DFT results

| crystal | symmetry | system | method | remark | result |
|---|---|---|---|---|---|
| amorphous Y2O3 | - | Zr atom occupying an Y site (Zr_Y), mean over sites | HSE06 | this method missed its lab check; a learned potential made the glass | vertical trap level above the valence band edge for q = 0 → +1 3.59 eV; vertical defect level below E_c, charge state 0 to +1 1.62 eV |
| NpTi2O6 | C2/m | - | r2SCAN | - | site magnetic moment (max.) 2.60 Bohr magnetons; μ_0M_s 0.00 T |
| ε-FeSi-type NiSi | - | Bi atom occupying a Ni lattice site (Bi_Ni), 1 in 16 | PET-OMat-S (machine-learned potential) | - | substitution energy 5.03 eV |
| K4PdAs2S8 | P-1 | - | HSE06 | - | theoretical minimum direct band gap 2.74 eV; theoretical E_gap with SO coupling 2.74 eV |
| AlGeF5 | P212121 | (100) surface | r2SCAN | - | γ_surf 0.11 J m-2 |
| CaAl2O4 | P21/m | - | r2SCAN+U ΔSCF, scaled to measurement | - | estimated lowest 4f→5d absorption energy of Ce³⁺ 3.41 eV |
| Mg13Ir3 | R-3c | - | r2SCAN | - | spectral width of the hyperbolic region 0.00 eV; chroma 1; lightness in CIE L*a*b* colour space 78; CIELAB red–green component -1; b* 0.0; minimum plasma frequency over polarization directions 3.09 eV |
| lakargiite (CaZrO3) | - | - | r2SCAN | - | average Bader volume per Ca atom 11.8 Å³; average Bader volume per Zr atom 9.9 Å³; average Bader volume per O atom 14.2 Å³ |